Simulation summary

Calculations on NbTaNa2O6 (R-3, No. 148) with DFT-PBEsol yield an average ε∞ of 5.753, a polarization-averaged long-wavelength refractive index of 2.398 and a refractive index difference ne − no of 0.026.

Calculations on orthorhombic copper germanium selenide (Imm2, No. 44) with r2SCAN+rVV10 yield a density ρ of 5.68 g/cc, an energy above the lowest-energy combination of other phases of 13 meV/atom and an energy of cohesion of 3.69 eV/atom. In the lab, Cu2GeSe3 (Imm2) shows a density of 5.57 g/cm³.

Calculations on HfHgF6 (R-3, No. 148) with r2SCAN0 yield a magnetic moment per atom of 0.00 μ_B/atom.

With GW (G₀W₀@PBE), we obtain for AlBP2 (P-4m2, No. 115) (under 10 GPa pressure) a calculated band gap Eg of 1.01 eV.